Simulation summary

Q: What does DFT-r2SCAN give for orthorhombic Pt2CuGe [Fmmm, #69]?
A: The real part of the dielectric constant at a wavelength of 633 nm is 1.6 and the ε2 at 633 nm is 20.

Task: estimate the DFT-r2SCAN result for La2CdSi2 [P4/mbm].
Answer: real part of the dielectric constant at a wavelength of 633 nm 6.6 and ε2 at 633 nm 22

Q: What does DFT-r2SCAN give for hexagonal CaPd6Sn [P-6m2, #187]?
A: The real part of the dielectric constant at a wavelength of 633 nm is -7.7 and the ε2 at 633 nm is 18.

Task: estimate the DFT-r2SCAN result for tetragonal Ti2CrNi9 [P4/mmm, #123].
Answer: real part of the dielectric constant at a wavelength of 633 nm 4.2 and ε2 at 633 nm 47